We ran r²SCAN+SOC on the point defect H_i^× in ordered W0.375Mo0.625 in P4mm (simulation box of 32 atoms) and found that its near-Fermi-level density of states (DOS, window half-width ≈ 0.4 eV) is 0.557 states/eV per atom.
We ran r2SCAN on γ-CuMoO4 in P-1 and found that its Cu rms displacement from equilibrium along a, ⟨u_a²⟩^(1/2), at 298 K is 0.069 Å, its root-mean-square displacement of copper atoms along b at 298 K is 0.104 Å, its rms vibrational amplitude of copper in the c direction at 298 K is 0.096 Å, its Mo rms displacement from equilibrium along a, ⟨u_a²⟩^(1/2), at 298 K is 0.064 Å, its root-mean-square displacement of molybdenum atoms along b at 298 K is 0.081 Å and its rms vibrational amplitude of molybdenum in the c direction at 298 K is 0.077 Å.
We ran r²SCAN + SOC on holes in Ba3P2S8 in P-3m1 and found that its peak relaxation-time-normalized power factor at 300 K is 6.0 ×10¹⁰ W/(m K² s), its peak relaxation-time-normalized power factor at 600 K is 16 ×10¹⁰ W/(m K² s) and its peak relaxation-time-normalized power factor at 900 K is 27 ×10¹⁰ W/(m K² s).
We ran r²SCAN+rVV10 on K2CdGeTe4 in I-42m and found that its effective mass of holes in the a–b plane is 0.63 m_e and its hole effective mass along [001] is 1.0 m_e.
When Dy2CuGa in P4/mmm is calculated with SevenNet-l3i5 (machine-learned potential) (remark: not the ground state), the volume per atom is 21.8 Å^3/atom.
When Ra2YMoO6 in Fm-3m (biaxial ε∥ = +1.5%, (001) plane) is calculated with r2SCAN, the lowest Γ-point phonon frequency excluding acoustic modes (imaginary reported as negative) is 83.19 1/cm.
We ran r²SCAN with HSE06 band edges on Pd on Ta's site in Ta2Pd3Se8 in Pbam and found that its ZPL of the conduction-band-to-defect transition (initial charge state +1) is 0.71 eV, its Franck-Condon shift dFC for capture of an electron by a center of charge +1 is 0.08 eV, its Eem (radiative e⁻ capture, initial charge +1) is 0.63 eV and its full width at half maximum of the emission band at 300 K for electron capture at charge +1 is 0.15 eV.
We ran r2SCAN on an a-Dy0.8Be0.2O1.4/4H-SiC stack (remark: a learned potential made the glass) and found that its gate dielectric density is 7.826 g cm⁻³ and its high-frequency dielectric constant of the insulator is 3.753.
When LiO8 in C2 ((001) in-plane biaxial strain of -2.4%, no out-of-plane cell relaxation) is calculated with MS2, the near-Fermi-level density of states (DOS, window half-width ≈ 0.2 eV) is 0.248 states/eV per atom.
We ran r²SCAN+rVV10 on Pbcn FeAl3Si2(100) on P2/c ScNbO4(110) (remark: this method failed a lab check: work of separation) and found that its work of separation W_sep is 1.28 J/m2.
We ran r2SCAN on HfZr2Rh2CuAl3 in Amm2 and found that its mean Bader basin volume V_Bader of Hf is 14.1 Å3, its mean Bader basin volume V_Bader of Zr is 14.1 Å3, its mean Bader basin volume V_Bader of Rh is 25.2 Å3, its mean Bader basin volume V_Bader of Cu is 23.7 Å3 and its mean Bader basin volume V_Bader of Al is 11.7 Å3.
We ran r²SCAN+rVV10 on Tl2ScGaI6 in R3 and found that its number of 4p electrons per gallium atom in filled states is 1.1, its number of 5p electrons per iodine atom in filled states is 5.3 and its occupied I 5p band center relative to the valence band maximum is -1.96 eV.